DFT results

DFT (PBE) run on monoclinic LiSc4Sn4 [P2_1/c, No. 14] finished: unit cell volume = 420.7 Å³, number of formula units Z = 2
DFT (PBE) run on NaSn2As2 [R-3m] finished: unit cell volume (hexagonal axes) = 402.0 Å³, number of formula units Z = 3, volume per atom = 26.80 Å³